DFT results

| Crystal | Symmetry | Functional | dNN(U–S) [angstrom] | dNN(Sr–S) [angstrom] |
|---|---|---|---|---|
| strontium uranium sulfide (Sr2US4) | No. 55 | r²SCAN+rVV10 | 2.65 | 2.97 |